Co1 Ge4 [I4/mmm] / r²SCAN / mean imaginary dielectric constant ε₂ due to interband transitions at wavelengths of 800 to 2500 nm: 43
CsHSe [R3m] / r²SCAN / V/N: 34.3 Å3/atom